Simulation summary

[HSE06+D3] chalcopyrite ZnGeSb2: net magnetic moment = 0.00 μB per formula unit
[r2SCAN] Fe3CoRh4 in Im-3m: net magnetic moment = 16.34 μB per formula unit
[r2SCANh] lead(II) fluoride in #225: net magnetic moment = 0.00 μB per formula unit
[r2SCAN] Ni5B3 in #140: net magnetic moment = 0.00 μB per formula unit
[HSE06] Ba2Mn2O5 in C2: net magnetic moment = 0.00 μB per formula unit
[r2SCAN] Li2LaCu9 in #166: net magnetic moment = 0.00 μB per formula unit
[r2SCAN] ZrTaC2 in #141: net magnetic moment = 0.00 μB per formula unit
[r2SCAN] Ta3Mo2Ru3B2 in #38: net magnetic moment = 0.00 μB per formula unit